Calculations on Ti2NbAl3 [Cmmm] with r2SCAN yield a volume of the unit cell of 194.5 Å³ and a number of formula units Z of 2.

With HSE06, we obtain for K2TlAs [Amm2] a unit cell volume of 294.0 Å³ and a number of atoms in the cell of 8.

With HSE06, we obtain for Y4Ga2O9 [C2/m] a unit cell volume of 370.5 Å³ and a number of atoms in the cell of 30.

Calculations on Lu2Sc2O4(OH)2Se [R3m] with vdW-DF-cx yield a unit cell volume (hexagonal axes) of 481.6 Å³, a number of atoms in the cell of 39 and a volume per atom of 12.35 Å³.

With r2SCAN+D3(BJ), we obtain for CaMgZnWO6 [R3] a volume of the unit cell (hexagonal axes) of 341.8 Å³, a number of atoms in the cell of 30 and a volume per atom of 11.39 Å³.

With r2SCAN+U, we obtain for SnWO4 [P213] a unit cell volume (24 atoms) of 400.1 Å³.

Calculations on RbMnI2Cl [P4/mmm] with r2SCAN+U+rVV10 yield a unit-cell volume (5 atoms) of 169.7 Å³.

Calculations on AgCdAlTe3 [Cc] with r2SCANh yield a volume of the unit cell (24 atoms) of 770.9 Å³.